First-principles data

1. zinc blende ZnO, CB electrons: HSE06 + spin-orbit coupling Seebeck coefficient at 300 K (doping 1e+18 per cm³) -313 μV/K, Seebeck coefficient at 300 K (doping 1e+19 per cm³) -136 μV/K, Seebeck coefficient at 300 K (doping 1e+20 per cm³) -36 μV/K
2. AlVO4 (I-4), electrons: HSE06 + spin-orbit coupling Seebeck coefficient at 300 K (doping 1e+18 per cm³) -761 μV/K, Seebeck coefficient at 300 K (doping 1e+19 per cm³) -563 μV/K, Seebeck coefficient at 300 K (doping 1e+20 per cm³) -366 μV/K, Seebeck coefficient at 300 K (doping 1e+21 per cm³) -178 μV/K
3. zinc gallium selenide (ZnGa2Se4) (P-42m, No. 111), mobile holes (h⁺): HSE06 + spin-orbit coupling Seebeck coefficient at 300 K (doping 1e+18 per cm³) 521 μV/K, Seebeck coefficient at 300 K (doping 1e+19 per cm³) 331 μV/K, Seebeck coefficient at 300 K (doping 1e+20 per cm³) 172 μV/K, Seebeck coefficient at 300 K (doping 1e+21 per cm³) 63 μV/K
4. Sr3BiN (Pm-3m), holes: HSE06 + spin-orbit coupling Seebeck coefficient at 300 K (doping 1e+18 per cm³) 318 μV/K, Seebeck coefficient at 300 K (doping 1e+19 per cm³) 141 μV/K, Seebeck coefficient at 300 K (doping 1e+20 per cm³) 43 μV/K
5. Ag2HgSiSe2S2 (C2), electrons: r2SCAN + spin-orbit coupling (remark: The undoped crystal's own electrons and holes change the coefficient by 10 μV/K or more up to 10¹⁸ per cm³ at 900 K, and the second set's often at heavier doping and lower temperature too. Those values hang on the gap, and on giving electrons and holes the same relaxation time. r2SCAN usually makes a gap too narrow. HSE06 gives these bands a gap of 1.25 eV) Seebeck coefficient at 300 K (doping 1e+18 per cm³) -269 μV/K, Seebeck coefficient at 300 K (doping 1e+19 per cm³) -106 μV/K, Seebeck coefficient at 300 K (doping 1e+20 per cm³) -31 μV/K
6. Cd2GeP4 (Pnma, No. 62), mobile holes (h⁺): r2SCAN + spin-orbit coupling (remark: The undoped crystal's own electrons and holes change the coefficient by 10 μV/K or more up to 10¹⁸ per cm³ at 900 K, and the second set's often at heavier doping and lower temperature too. Those values hang on the gap, and on giving electrons and holes the same relaxation time. r2SCAN usually makes a gap too narrow. HSE06 gives these bands a gap of 1.26 eV) Seebeck coefficient at 300 K (doping 1e+18 per cm³) 493 μV/K, Seebeck coefficient at 300 K (doping 1e+19 per cm³) 300 μV/K, Seebeck coefficient at 300 K (doping 1e+20 per cm³) 131 μV/K, Seebeck coefficient at 300 K (doping 1e+21 per cm³) 41 μV/K
7. SrHfSi3O9 (P-6c2), holes: r2SCAN + spin-orbit coupling Seebeck coefficient at 300 K (doping 1e+18 per cm³) 707 μV/K, Seebeck coefficient at 300 K (doping 1e+19 per cm³) 508 μV/K, Seebeck coefficient at 300 K (doping 1e+20 per cm³) 310 μV/K, Seebeck coefficient at 300 K (doping 1e+21 per cm³) 116 μV/K
8. zinc platinum oxide (ZnPt3O6) (Cmmm, No. 65), CB electrons: HSE06 + spin-orbit coupling Seebeck coefficient at 300 K (doping 1e+18 per cm³) -464 μV/K, Seebeck coefficient at 300 K (doping 1e+19 per cm³) -273 μV/K, Seebeck coefficient at 300 K (doping 1e+20 per cm³) -149 μV/K, Seebeck coefficient at 300 K (doping 1e+21 per cm³) -99 μV/K
9. AgTaTeO6 (P-31c), holes: HSE06 + spin-orbit coupling Seebeck coefficient at 300 K (doping 1e+18 per cm³) 674 μV/K, Seebeck coefficient at 300 K (doping 1e+19 per cm³) 476 μV/K, Seebeck coefficient at 300 K (doping 1e+20 per cm³) 283 μV/K, Seebeck coefficient at 300 K (doping 1e+21 per cm³) 122 μV/K
10. δ-Sb2Te, CB electrons: r2SCAN + spin-orbit coupling (remark: The undoped crystal's own electrons and holes change the coefficient by 10 μV/K or more up to 10¹⁹ per cm³ at 300 K, up to 10²⁰ at 600 K and up to 10²⁰ at 900 K, and the second set's often at heavier doping and lower temperature too. Those values, of which some even have their sign reversed, hang on the gap, and on giving electrons and holes the same relaxation time. r2SCAN usually makes a gap too narrow) Seebeck coefficient at 300 K (doping 1e+18 per cm³) 26 μV/K, Seebeck coefficient at 300 K (doping 1e+19 per cm³) -101 μV/K, Seebeck coefficient at 300 K (doping 1e+20 per cm³) -148 μV/K, Seebeck coefficient at 300 K (doping 1e+21 per cm³) -37 μV/K
11. Pd3V2S8 (P-3m1), holes: r2SCAN + spin-orbit coupling (remark: The undoped crystal's own electrons and holes change the coefficient by 10 μV/K or more up to 10¹⁹ per cm³ at 900 K, and the second set's often at heavier doping and lower temperature too. Those values hang on the gap, and on giving electrons and holes the same relaxation time. r2SCAN usually makes a gap too narrow. HSE06 gives these bands a gap of 1.71 eV) Seebeck coefficient at 300 K (doping 1e+18 per cm³) 666 μV/K, Seebeck coefficient at 300 K (doping 1e+19 per cm³) 468 μV/K, Seebeck coefficient at 300 K (doping 1e+20 per cm³) 275 μV/K, Seebeck coefficient at 300 K (doping 1e+21 per cm³) 108 μV/K
12. magnesium hafnium fluoride (MgHfF6) (R-3, No. 148), CB electrons: HSE06 + spin-orbit coupling Seebeck coefficient at 300 K (doping 1e+18 per cm³) -447 μV/K, Seebeck coefficient at 300 K (doping 1e+19 per cm³) -258 μV/K
13. CaAlB3O7 (Cmme, No. 67), mobile holes (h⁺): r2SCAN + spin-orbit coupling Seebeck coefficient at 300 K (doping 1e+18 per cm³) 754 μV/K, Seebeck coefficient at 300 K (doping 1e+19 per cm³) 555 μV/K, Seebeck coefficient at 300 K (doping 1e+20 per cm³) 358 μV/K, Seebeck coefficient at 300 K (doping 1e+21 per cm³) 162 μV/K
14. scheelite-type LuVO4 (I41/a), electrons: HSE06 + spin-orbit coupling Seebeck coefficient at 300 K (doping 1e+18 per cm³) -613 μV/K, Seebeck coefficient at 300 K (doping 1e+19 per cm³) -416 μV/K, Seebeck coefficient at 300 K (doping 1e+20 per cm³) -225 μV/K, Seebeck coefficient at 300 K (doping 1e+21 per cm³) -81 μV/K
15. SrZr4(AsO4)6 (R-3), holes: r2SCAN + spin-orbit coupling (remark: The holes are so heavy that they may hop rather than move in bands, which the calculation assumes) Seebeck coefficient at 300 K (doping 1e+18 per cm³) 782 μV/K, Seebeck coefficient at 300 K (doping 1e+19 per cm³) 584 μV/K, Seebeck coefficient at 300 K (doping 1e+20 per cm³) 385 μV/K, Seebeck coefficient at 300 K (doping 1e+21 per cm³) 182 μV/K
16. Ag(XeF2)2(PF6) (I4/mcm, No. 140), CB electrons: HSE06 + spin-orbit coupling Seebeck coefficient at 300 K (doping 1e+18 per cm³) -572 μV/K, Seebeck coefficient at 300 K (doping 1e+19 per cm³) -375 μV/K, Seebeck coefficient at 300 K (doping 1e+20 per cm³) -193 μV/K, Seebeck coefficient at 300 K (doping 1e+21 per cm³) -77 μV/K